First-principles data

[DFT-r2SCAN] Rb2SeCl4IBr (I4mm): unit cell volume = 575.8 Å³, number of formula units Z = 2